| Crystal | Space group | Case | Theory | Remark | Result |
|---|---|---|---|---|---|
| fergusonite lutetium tantalate | C2/c | substitutional titanium impurity at the tantalum site | r2SCAN with HSE06 band edges | - | transition level ε(-1/0) measured from the VBM 1.03 eV; transition level ε(-1/0) measured down from the CBM 4.69 eV; transition level ε(-2/-1) measured from the VBM 5.18 eV; transition level ε(-2/-1) measured down from the CBM 0.53 eV |
| wurtzite AlN | P63mc | Y on Al's site next to a vacancy of N | PBE0 | at or just beyond a band edge in HSE06 | transition level ε(-3/-2) measured from the VBM 6.18 eV; transition level ε(-3/-2) measured down from the CBM 0.14 eV |